According to DFT (r2SCAN), Au$_6$PdTi (C2/m) has a site moments (Ti) of 0.35 μB.

According to r2SCAN+rVV10, PaOIBr (R3m) has a site moments (Pa) of 0.64 μB.

According to r2SCAN+U, PuTl$_2$CsCl$_6$ (P2$_1$/c) has a site moments (Pu) of 4.72 μB.

At the DFT (r2SCAN) level, Pu$_2$CsF$_6$ (C2/m) shows a site moments (Pu) of 4.76 μB.